Hg1 S4 Sn3 in Cmmm by PET-OMat-S (machine-learned potential) => cell volume V (Z = 2) 385.8 Å³, volume per atom 24.11 Å³
Ca6 Mo1 O12 W1 in R-3 by PET-MAD-S 1.6 (machine-learned potential) => cell volume V (hexagonal axes) 830.0 Å³, number of formula units Z 3
Cs2SCl2Br4 in I4/mmm by SCAN => cell volume V 586.4 Å³, number of atoms in the cell 18
La3 Mg3 Pd1 Pt2 in P-62m by GGA-PBEsol => cell volume V (9 atoms) 205.6 Å³, volume per atom 22.84 Å³
HfTiN2 in R3m by r²SCAN => cell volume V (hexagonal axes) 159.6 Å³, number of formula units Z 3, volume per atom 13.30 Å³
Mg2Ga2S5 in C2/m by MACE-MPA-0+D3(BJ) (machine-learned potential) => cell volume V (Z = 2) 357.1 Å³, volume per atom 19.84 Å³
P1 Pt1 Ru1 in F-43m by r²SCAN => cell volume V 172.9 Å³, number of atoms in the cell 12
Nb1 O8 Ti3 in Cmmm by GGA-PBEsol => cell volume V 225.2 Å³, number of formula units Z 2
O1 S3 Y4 in Cmmm by HSE => cell volume V 306.2 Å³, number of atoms in the cell 16
Mn6 N1 in P-31m by GGA-PBEsol => cell volume V (7 atoms) 67.97 Å³
Bi4 Sc5 Se1 in I4/mmm by r2SCAN+rVV10 => cell volume V (20 atoms) 510.0 Å³
Al1 W1 in P4/nmm by GGA-PBEsol => cell volume V (Z = 2) 60.97 Å³